First-principles data

Compound & Symmetry & Theory & Remark & Maximum atomic magnetic moment μ$_{max}$ [Bohr magnetons] & Saturation magnetization [T] & Absolute spin polarisation at the Fermi level [%] & Ferromagnetic stabilization energy relative to the lowest competing magnetic order [meV per magnetic atom] \\
\hline
Cu$_2$MgCo$_3$O$_8$ & R-3m, rhombohedral & DFT (r2SCAN) & the magnetic order is undecided & 0.54 & 0.26 & 100 & 3 \\
UHfTa$_2$C$_4$ & P6$_3$/mmc, hexagonal & DFT (r2SCAN) & - & 1.43 & 0.00 & 0.0 & -13 \\